Formula & Symmetry & System & Functional & Remark & Result \\
\hline
hexagonal Mg₂PtGa & P6₃/mmc & - & r²SCAN & metallic, and in good metals electrons carry most of the heat & bulk over shear modulus 1.82; longitudinal sound speed 4.78 km/s; transverse sound speed 2.69 km/s; mean sound speed 3.00 km/s; Debye temperature 342 K; minimum lattice thermal conductivity 0.83 W/(m K) \\
hexagonal ZrAgAl & P-6m2 & +1.5% uniaxial strain along [0001] & r²SCAN & - & lowest optical phonon at the zone centre (negative if imaginary) 107.7 cm⁻¹ \\